## Ag4 Ca3 Sn7 in C2/m, no. 12
r²SCAN results
theoretical band gap: 0.00 eV

## C16 Ge1 Hf7 N32 in C2, no. 5
r2SCANh results
theoretical band gap: 3.39 eV

## Hg3S2Se in Cmc21, (010) surface, 7.3 Å film
HISS+SOC results
theoretical band gap: 1.82 eV

## Ag2 Ge1 Si1 Te4 in Fmm2, no. 42
PBEsol+D3(BJ) results
theoretical band gap: 0.00 eV

## caesium bismuth bromide in P-3m1, no. 164, geometry from r2SCAN plus rVV10 nonlocal correlation
G0W0 from PBE results
theoretical band gap: 3.89 eV
observed: band gap = 2.54 eV (undoped)

## CaNpO4 in C2/m
HSE06 results
theoretical band gap: 2.39 eV

## Ir5Rh4 in Immm, (001) surface, 5.7 Å film
HISS results
theoretical band gap: 0.00 eV

## Al1 F7 Sn1 in P3121, no. 152
HSE06 results
theoretical band gap: 7.18 eV

## Al1 La1 O6 Sc1 Y1 in R3, no. 146, biaxial ε∥ = -0.8%, (0001) plane
HSE06 results
theoretical band gap: 6.45 eV

## C40 chromium disilicide
HSE06 results
theoretical band gap: 1.23 eV
observed: band gap = 0.35 eV (C40 hexagonal, indirect)

## Cl9 Cs2 K1 Mn3 in R3m, no. 160
HSE06 results
theoretical band gap: 5.30 eV

## RbLiTiS3 in C2/c
HSE06 results
theoretical band gap: 2.14 eV